TaRhSi (space group Pnma) by PBE → net moment per formula unit 0.00 μB
La2MgGeO6 (space group Fm-3m, no. 225) by r2SCAN → total spin moment 0.00 μB/formula unit